DFT results

When the (101) tetragonal FePd₂ surface (I4/mmm) (Fe termination above Pd) is calculated with r²SCAN, the E_vac − EF is 4.2 eV.
We ran PET-OMat-S (machine-learned potential) on tetragonal CuCoPd₂As₂ (P-4m2) and found that its lowest zone-centre optic mode frequency (negative when imaginary) is 55.10 cm-1.
When orthorhombic Ga₃AlBAs₅ (Imm2) is calculated with HSE, the theoretical lowest direct bandgap is 1.301 eV.
We ran r2SCAN+rVV10 with HSE06 band edges on an AlB2-type YSi₂ (10-10) contact to MoSe₂ (0001) (remark: this method failed a lab check: a barrier's change between two metals on one substrate) and found that its n-type Schottky barrier height is 0.494 eV and its p-type Schottky barrier height is 0.908 eV.
When Rb2S5 (P212121) is calculated with r2SCAN+rVV10, the single-crystal elastic constant C11 is 28.1 GPa, the single-crystal elastic constant C12 is 10.0 GPa, the single-crystal elastic constant C13 is 9.8 GPa, the single-crystal elastic constant C22 is 36.4 GPa, the single-crystal elastic constant C23 is 9.1 GPa and the single-crystal elastic constant C33 is 26.0 GPa.
We ran r²SCAN on HfNi (Pnma) and found that its incompressibility is 160 GPa.
We ran r2SCAN+rVV10 on RbK2YI6 (R3) and found that its dNN(Y–I) is 3.04 Å, its dNN(K–I) is 3.43 Å and its dNN(Rb–I) is 3.51 Å.
When orthorhombic YZrNO₂ (I2₁2₁2₁) (at 12 GPa) is calculated with r²SCAN, the V/N is 13 Å³/atom.
We ran r2SCAN+U+rVV10 shifted to the HSE06 gap on orthorhombic MoF₄ (molybdenum tetrafluoride) (Fmmm) and found that its RI at 589 nm (along a) is 1.71, its refractive index nb at 589 nm is 1.71 and its refractive index along the c axis at 589 nm is 1.91.
We ran r²SCAN on tetragonal Ti₆In₂N (I4/mmm) and found that its logarithmic volume derivative of the magnetic moment is 0.91 and its hydrostatic bulk modulus is 134 GPa.
We ran r2SCAN+rVV10 on monoclinic MgGa₂Te₂Se₂ (C2) and found that its single-crystal elastic constant C44 is 29.7 GPa, its single-crystal elastic constant C55 is 15.0 GPa, its single-crystal elastic constant C66 is 27.7 GPa, its single-crystal elastic constant C15 is -1.9 GPa, its single-crystal elastic constant C25 is -0.5 GPa and its single-crystal elastic constant C35 is 1.5 GPa.
We ran r²SCAN on triclinic AsP₂O₇ (P1) and found that its highest electromechanical coupling k² in the thickness-shear mode is 9.2 %, its largest thin-film piezoelectric coefficient e31,f is 0.86 C/m² and its largest energy harvesting figure of merit e31,f²/ε is 8.0 GPa.
We ran r²SCAN on orthorhombic Ca₃Al₂Sb₄ (Pnnm) and found that its shear modulus μ is 26 GPa and its Young's modulus is 64 GPa.
When monoclinic Tl₂TbHoSe₄ (P2/m) is calculated with HSE (remark: 4f levels left out), the theoretical Eg is 1.7 eV.
When the (100) tetragonal WPtAu surface (P4/nmm) (6.9 Å film) is calculated with HSEsol, the E_vac − EF is 4.9 eV.
We ran PET-OMat-S+D3(BJ) (machine-learned potential) on Mg3BeSe2Te2 (R3m) and found that its lowest zone-centre optic mode frequency (negative when imaginary) is 34.41 cm-1.
We ran HSE on C14H11ClN2OS (P-1) and found that its theoretical minimum direct energy gap is 3.23 eV and its theoretical band-gap energy (incl. SOC) is 3.22 eV.
When monolayer WSeS stacked on monolayer In2Se3-tet is calculated with r2SCAN+rVV10 with HSE06 band edges (remark: this method failed a lab check: barrier for holes), the Ev(bottom layer) - Ev(top layer) is 0.416 eV.
When orthorhombic Ag₂InF₅ (Pnma) is calculated with r²SCAN, the r2SCAN band gap without spin-orbit coupling is 1.35 eV.
We ran r2SCAN+U on the (100) cubic ZnMnFe₄O₈ surface (F-43m) and found that its surface ionization energy is 5.2 eV.
We ran r²SCAN on cubic VWCr₂ (F-43m) and found that its density of states at the Fermi level with spin-orbit coupling is 0.77 per eV per atom and its SOC-corrected cohesive energy is 4.70 eV per atom.
We ran r²SCAN on tetragonal Ba₅Sr₂La₆Mg₁₆Au₁₈Te₁₃ (P4/mmm) and found that its V/N is 27 Å³/atom.
We ran r2SCAN with hybrid band edges on Nd₀.₇Al₀.₃O₁.₅ in contact with 4H-SiC (remark: a learned potential made the glass; this method failed a lab check: barrier for electrons; 4f levels left out) and found that its conduction band offset (barrier for electrons) is 0.657 eV.
We ran r²SCAN on hexagonal Ba₇SiO₄(BO₃)₃Br (P6₃mc) and found that its distance to the convex hull is 4 meV per atom, its cohesive energy is 6.10 eV per atom and its ρ is 5.30 g/cm^3.